First-principles data

r2SCAN+rVV10 run on C30H24CdN4O8 (space group P-1) finished: rigidity modulus = 7.0 GPa, Young's modulus = 18.5 GPa, transverse contraction ratio = 0.33, D_calc = 1.73 g/cm³, bulk modulus B = 12.6 GPa, universal anisotropy factor AU = 12